formula	symmetry	system	method	remark	result
CoNiAl<sub>2</sub>	P4/mmm	-	PBEsol+SOC	-	density of states within about 0.2 eV of the Fermi energy 0.569 states/eV per atom
alumotantite (aluminum tantalate)	-	Ni substituting for Ta (Ni<sub>Ta</sub>)	r²SCAN with HSE06 band edges	further charges may be stable	zero-phonon line for electron capture in charge state -2 2.64 eV; Franck–Condon shift for electron capture at charge -2 0.81 eV; mean phonon energy ħω for electron capture at q = -2 84 meV; lower bound on the HR factor for electron capture at charge -2 9.7; classical electron capture barrier for charge state -2 1.02 eV; emission peak energy for radiative electron capture in charge state -2 1.82 eV
RbK2P	Pm-3m	-	PBEsol	-	average volume per atom 39.0 Å³ per atom
CaZn<sub>2</sub>Ga<sub>4</sub>	C2/m	-	r2SCAN	-	average volume per atom 18.5 Å³ per atom
In<sub>2</sub>Te<sub>5</sub> (diindium pentatelluride)	I4/m	under biaxial strain of -1.5% in the (001) plane	HSE06	-	lowest zone-center optical phonon frequency (negative if imaginary) 45.19 cm⁻¹
HgS (mercury sulfide)	P4<sub>2</sub>/mnm	-	AM05	-	highest Gamma-point phonon wavenumber of the calculated cell 307.4 cm⁻¹
CoNiP	P4/nmm	-	r2SCAN	-	average volume per atom 10.9 Å³ per atom
C<sub>14</sub>H<sub>12</sub>BBrN<sub>2</sub>O<sub>2</sub>	C2/m	-	r²SCAN+rVV10	-	average volume per atom 10.3 Å³ per atom
Sc<sub>2</sub>ZrRu<sub>5</sub>B<sub>2</sub>	P4/mbm	-	r2SCAN	-	imaginary dielectric function ε<sub>2</sub> (interband only) at 0.5 eV 128; imaginary dielectric function ε<sub>2</sub> (interband only) at 0.75 eV 58; imaginary dielectric function ε<sub>2</sub> (interband only) at 1 eV 34; imaginary dielectric function ε<sub>2</sub> (interband only) at 1.25 eV 23; imaginary dielectric function ε<sub>2</sub> (interband only) at 1.5 eV 15; imaginary dielectric function ε<sub>2</sub> (interband only) at 2 eV 14
Ni3InSn2	P6/mmm	+3% biaxial strain in the (0001) plane, other dimensions held	PBEsol	without LO-TO splitting	highest-frequency Γ mode without LO–TO splitting 232 cm⁻¹
Na<sub>2</sub>Cu(SO<sub>4</sub>)<sub>2</sub>·2H<sub>2</sub>O	P2<sub>1</sub>/c	-	r²SCAN+U	-	average copper spin moment with its induced spin polarisation included 1 μB
Ra2PuN3	Cmcm	-	r2SCAN	-	electron effective mass along the b axis 0.43 m0; electron effective mass along [001] 0.85 m0; a-axis electron effective mass 2.5 m0
BaCaRhGa	R3m	-	r²SCAN+rVV10	-	shortest Rh–Ga bond length 2.48 Å; shortest Ca–Ga bond length 3.07 Å; shortest Ba–Rh bond length 3.34 Å
ordered MgSn<sub>0.5</sub>Ge<sub>0.5</sub>S<sub>3</sub>	R3	-	PBEsol	-	average volume per atom 19.8 Å³ per atom
Mg6CdZnO8	P4/mmm	F on O's site, site 2e at 0 0.5 0.5, in the growth that favours it most	r²SCAN with HSE06 band edges	further charges may be stable	formation energy at the VBM for charge state +1 -0.54 eV; formation energy at the VBM for charge state 0 2.41 eV
GaAl<sub>3</sub>N<sub>3</sub>As	P3m1	-	LAK	-	density of states within about 0.2 eV of the Fermi energy 0.055 states/eV per atom
ZnFeAlO<sub>4</sub>	Imma	-	r²SCAN+U	-	elastic modulus c<sub>44</sub> 123 GPa; elastic modulus c<sub>55</sub> 119 GPa; elastic modulus c<sub>66</sub> 59.8 GPa
V<sub>2</sub>O<sub>5</sub> (vanadium pentoxide)	Cmcm	Li interstitial (Li<sub>i</sub>), equilibrated with the crystal's decomposition phases	r²SCAN+rVV10 with HSE06 band edges	-	formation energy with the Fermi level at midgap 0.01 eV
GaAl7N8	Cm	Al migration by the vacancy mechanism, charge: 3, path: the easiest	HSE06 on a learned potential's paths	-	E<sub>mig</sub> 2.13 eV
Ba<sub>2</sub>HfO<sub>4</sub>	I4/mmm	-	HSE06	-	average volume per atom 16.7 Å³ per atom
ordered Mg<sub>0.5</sub>Zn<sub>0.5</sub>Se	P3m1	-	r2SCAN	-	dE_g/dP 47.1 meV/GPa; computed volume deformation potential of the band gap a<sub>V</sub> -2.45 eV; computed logarithmic volume derivative of the minimum direct bandgap -2.45 eV; bulk modulus of elasticity 52.0 GPa
Ti<sub>4</sub>WCo<sub>3</sub>	P4/mmm	-	r2SCAN	-	intraband plasma frequency 3.97 eV; root mean square (RMS) electron velocity on the Fermi surface 3.71 ×10⁵ m/s; product of electrical resistivity ρ and carrier mean free path λ 12.3 ×10⁻¹⁶ Ω m²; lowest Drude plasma frequency 3.03 eV; largest principal value of ω<sub>p</sub> 4.36 eV; ρλ product along the best axis 10.3 ×10⁻¹⁶ Ω m²
amorphous Co71B15Hf14	-	-	r2SCAN	a learned potential made the glass	harmonic phonon specific heat at 100 K 0.186 J/(g K); harmonic phonon specific heat at 150 K 0.250 J/(g K); harmonic phonon specific heat at 200 K 0.286 J/(g K); harmonic phonon specific heat at 250 K 0.308 J/(g K); harmonic phonon specific heat at 300 K 0.322 J/(g K); harmonic phonon specific heat at 400 K 0.339 J/(g K)
TbAgCr<sub>2</sub>O<sub>8</sub>	I-4m2	-	r2SCAN	-	valence-band hole effective mass within the ab plane 3.7 m0; hole effective mass along the c axis 4.1 m0